| formula | space group | case | functional | remark | result |
|---|---|---|---|---|---|
| La$_{3}$Cu$_{3}$Bi$_{4}$ | I-43d | C replacing Bi (C$_\text{Bi}$) | HSE06 | - | transition level above valence band (0/-1) 0.01 eV; transition level below conduction band (0/-1) 0.52 eV |
| Ag$_{2}$Ta$_{4}$O$_{11}$ | R-3c | Ti replacing Ta (Ti$_\text{Ta}$), on the 18e position, fractional coordinates 0.36, 0, 0.25 | r²SCAN with HSE06 band edges | further charges may be stable | transition level above valence band (0/-1) 0.88 eV; transition level below conduction band (0/-1) 3.25 eV |
| LiNbO3-type ZnTiO3 | R3c | Zn on Ti's site | r²SCAN with HSE06 band edges | - | transition level above valence band (-1/-2) 0.82 eV; transition level below conduction band (-1/-2) 3.75 eV |
| La$_{2}$Hf$_{2}$O$_{7}$ pyrochlore | - | native La interstitial (La$_\text{i}$) | r²SCAN with HSE06 band edges | further charges may be stable | transition level above valence band (+3/+2) 4.62 eV; transition level below conduction band (+3/+2) 1.36 eV |
| quartz (SiO$_{2}$) | P3$_{2}$21 | vacancy on the O sublattice (V$_\text{O}$) | PBE0 | at or just beyond a band edge in HSE06 | transition level above valence band (-1/-2) 8.53 eV; transition level below conduction band (-1/-2) 0.02 eV |
| ZrO$_{2}$ | P4$_{2}$/nmc | Mo interstitial (Mo$_\text{i}$) | HSE06 | - | transition level above valence band (+3/+2) 2.65 eV; transition level below conduction band (+3/+2) 3.07 eV |
| YPS | Pnma | vacancy on the S sublattice (V$_\text{S}$), 4c site (0.49, 0.25, 0.69) | HSE06 | further charges may be stable | transition level above valence band (+2/+1) 0.75 eV; transition level below conduction band (+2/+1) 0.15 eV |
| alpha-quartz GeO2 | P3121 | Hf on Ge's site next to Y on Ge's site | PBE0 | Hf_Ge–Y_Ge(0) is lower with its parts further apart; Hf_Ge–Y_Ge(-1) is lower with its parts further apart | transition level above valence band (0/-1) 2.59 eV |
| Y$_{3}$CuGeSe$_{7}$ | P6$_{3}$ | Cu antisite on the Y site (Cu$_\text{Y}$) | HSE06 | further charges may be stable | transition level above valence band (0/-1) 0.13 eV; transition level below conduction band (0/-1) 1.93 eV; transition level above valence band (-1/-2) 0.97 eV; transition level below conduction band (-1/-2) 1.10 eV |
| double perovskite Sr$_{2}$MgWO$_{6}$ | I4/m | vacancy on the O sublattice (V$_\text{O}$), 8h position, fractional coordinates 0.22, 0.29, 0 | DD-RSH-CAM | further charges may be stable | transition level above valence band (+2/+1) 4.40 eV; transition level below conduction band (+2/+1) 1.35 eV; transition level above valence band (+1/0) 4.68 eV |
| beta-Ga2O3 | C2/m | C on O's site next to C on O's site | HSE06 | C_O–C_O(+4) may not be converged; the host may rearrange around C_O–C_O(+4) | transition level above valence band (+4/+2) 1.65 eV; transition level below conduction band (+4/+2) 2.53 eV |
| Cs5BiMo4O16 | C2/c | Bi vacancy | r²SCAN with HSE06 band edges | further charges may be stable | transition level above valence band (+1/0) 1.75 eV; transition level below conduction band (+1/0) 3.12 eV; transition level above valence band (0/-1) 1.90 eV; transition level below conduction band (0/-1) 2.97 eV; transition level above valence band (-1/-2) 1.96 eV; transition level below conduction band (-1/-2) 2.91 eV |
| amorphous lanthanum-oxygen (40 at.% La and 60 at.% O) | - | H interstitial (H$_\text{i}$), site-to-site average | r2SCAN | the same calculation in HSE06 failed its lab check; a learned potential made the glass | transition level above valence band (+1/0) 3.40 eV; transition level above valence band (0/-1) 1.52 eV; transition level above valence band (+1/-1) 2.46 eV |
| α-Al$_{2}$O$_{3}$ | R-3c | defect pair of C replacing O and a Cu interstitial (C$_\text{O}$–Cu$_\text{i}$) | r2SCAN | the host may rearrange around C_O–Cu_i(+3); a level of C_O–Cu_i may be missing | transition level above valence band (+3/+1) 1.41 eV |
| Li2HfO3 | C2/c | O vacancy, site 8f at 0.23 0.42 0.51 | r²SCAN with HSE06 band edges | - | transition level above valence band (+2/+1) 3.69 eV; transition level below conduction band (+2/+1) 2.32 eV; transition level above valence band (+1/0) 4.57 eV; transition level below conduction band (+1/0) 1.45 eV; transition level above valence band (0/-1) 5.88 eV |
| 2H-BaNiO3 | P63/mmc | Ba vacancy | r²SCAN with HSE06 band edges | - | transition level above valence band (+2/-2) 0.74 eV; transition level below conduction band (+2/-2) 2.51 eV |
| RbKS | Pnma | vacancy on the K sublattice (V$_\text{K}$) | r²SCAN+rVV10 with HSE06 band edges | further charges may be stable | transition level above valence band (0/-1) 0.96 eV; transition level below conduction band (0/-1) 2.45 eV |
| Na$_{2}$CuH$_{3}$ | Cmce | Sm replacing Na (Sm$_\text{Na}$), 8f site, fractional coordinates 0, 0.05, 0.15 | HSE06 | 4f levels left out | transition level above valence band (-1/-2) 3.60 eV; transition level below conduction band (-1/-2) 0.05 eV |
| tellurite (TeO$_{2}$) | - | Nd replacing Te (Nd$_\text{Te}$) | HSE06 | 4f levels left out | transition level above valence band (+1/-1) 0.99 eV; transition level below conduction band (+1/-1) 2.30 eV |
| rutile TiO2 | P42/mnm | Au on Ti's site | r²SCAN with HSE06 band edges | further charges may be stable | transition level above valence band (+1/-1) 1.65 eV; transition level below conduction band (+1/-1) 1.73 eV; transition level above valence band (-1/-2) 2.22 eV; transition level below conduction band (-1/-2) 1.17 eV; transition level above valence band (-2/-3) 2.44 eV; transition level below conduction band (-2/-3) 0.95 eV |
| CdGeN2 | Pna21 | Sb on Ge's site | HSE06 | - | transition level above valence band (+1/0) 2.25 eV; transition level below conduction band (+1/0) 0.02 eV |
| Al4CO4 | Cmc21 | C vacancy | HSE06 | further charges may be stable | transition level above valence band (-1/-2) 5.18 eV; transition level below conduction band (-1/-2) 0.01 eV |
| Bi6WO12 | R-3 | V on W's site | r²SCAN+rVV10 with HSE06 band edges | - | transition level above valence band (-1/-2) 2.11 eV; transition level below conduction band (-1/-2) 1.21 eV |
| Cd(HF)(AsF$_{6}$)$_{2}$ | P2$_{1}$/c | vacancy on the F sublattice (V$_\text{F}$) | HSE06 | From another starting structure this defect rearranged the whole cell, so a lower form exists, its energies are upper limits, and its levels may be wrong | transition level above valence band (+1/0) 4.47 eV; transition level below conduction band (+1/0) 2.52 eV; transition level above valence band (0/-1) 4.79 eV; transition level below conduction band (0/-1) 2.20 eV |